Computed values

r2SCAN+U predicts that VMgSiO5 (space group P1, #1) has an E(VB) − E(VB−1) in the spin channel of the valence-band maximum of 0.16 eV.
DFT (LDA) gives Tl6AsPO8 (space group P3, #143) a hole conductivity effective mass (directional harmonic mean) of 1.635 m_0.
DFT-r2SCAN gives TiMgCu2S4 (space group I-42m, #121) a low-frequency dielectric constant of 11.6.
DFT-r2SCAN gives CuMn3Ca2Ge4 (space group P-4m2, #115) a Cu quadrupolar coupling magnitude of 1.33 MHz and a highest nuclear quadrupole resonance frequency of copper of 0.664 MHz.
DFT-r2SCAN gives Cu2Pd5Sc (space group Pbam, #55) a formation energy per atom of -0.43 eV/atom.
r2SCAN with HSE06 band edges predicts that P vacancy in CuIn2PS2 (space group I-4m2) (in the growth that favours it most) has a formation energy at the VBM for charge state 0 of 1.90 eV, a formation energy at the VBM for charge state -1 of 1.95 eV and a formation energy at the VBM for charge state -2 of 3.49 eV.
r2SCAN+rVV10 gives TlNaK2Cl6 (space group P21/c, #14) a 3p-projected electron count per K site in the occupied bands of 6.0, a K 3p-band center vs. VBM (occupied states) of -10.85 eV, a 6s-projected electron count per Tl site in the occupied bands of 1.0, a Tl 6s-band center vs. VBM (occupied states) of -5.37 eV, a 6p-projected electron count per Tl site in the occupied bands of 1.3 and a 3p-projected electron count per Cl site in the occupied bands of 5.6.
MS2 predicts that CsKS (space group F-43m) has a calculated minimum vertical band gap of 2.900 eV.
r2SCAN+rVV10 predicts that Bi2BaTe4 (space group Cmcm, #63) has a main component Vzz of the EFG tensor at Ba of 6.96 ×10²¹ V/m², an EFG asymmetry (Ba) of 0.20, a Ba quadrupolar coupling magnitude of 39.7 MHz, a highest nuclear quadrupole resonance frequency of barium of 20.0 MHz, a main component Vzz of the EFG tensor at Bi of -13.4 ×10²¹ V/m² and an EFG asymmetry (Bi) of 0.04.
r2SCAN+rVV10 predicts that CeLiSb2 (space group P4/nmm, #129) has an average volume per atom of 25.4 Å3/atom.
r2SCAN+rVV10 predicts that amorphous arsenic-selenium-sulfur (7 at.% As, 24 at.% Se and 69 at.% S) (remark: a learned potential made the glass; this method failed its lab check; its conductivities tend to be low) has an Allen–Feldman thermal conductivity κAF at T = 100 K of 0.128 W m⁻¹ K⁻¹, an Allen–Feldman thermal conductivity κAF at T = 150 K of 0.134 W m⁻¹ K⁻¹, an Allen–Feldman thermal conductivity κAF at T = 200 K of 0.137 W m⁻¹ K⁻¹, an Allen–Feldman thermal conductivity κAF at T = 250 K of 0.139 W m⁻¹ K⁻¹, an Allen–Feldman thermal conductivity κAF at T = 400 K of 0.140 W m⁻¹ K⁻¹ and an Allen–Feldman thermal conductivity κAF at T = 500 K of 0.141 W m⁻¹ K⁻¹.
DFT-HSE06 predicts that the (100) facet of columbite Nb2CoO6 (terminated by a half-occupied layer of Co, with O beneath, from the bulk band edges) has a surface electron affinity (EA) of 2.19 eV.
r2SCAN+U predicts that a random alloy of Gd2MoTiO7 (space group I41/a) has a mean absolute spin magnetic moment within Gd atomic spheres of 6.83 μ_B and a mean absolute spin magnetic moment within Mo atomic spheres of 1.12 μ_B.
DFT-r2SCAN gives Ir4NiLa2Si3 (space group P-4m2, #115) a mean net atomic charge of La from Bader analysis of 1.62 e, a mean net atomic charge of Ni from Bader analysis of 0.08 e, a mean net atomic charge of Ir from Bader analysis of -1.47 e and a mean net atomic charge of Si from Bader analysis of 0.86 e.
DFT-r2SCAN predicts that Ir2Sr2Ge (space group C2/c, #15) has an ε2^inter(3 eV) of 13 and an ε2^inter(5 eV) of 6.1.
DFT-r2SCAN predicts that MoMg3N4 (space group Pmn21, #31) has a maximum phonon frequency of 896 cm^-1, a phonon band center of 426 cm^-1, a first-moment Debye temperature of 817 K, a largest phonon DOS gap of 108 cm^-1, a ZPE of 79.2 meV/atom and a cV(298 K) of 0.623 J g⁻¹ K⁻¹.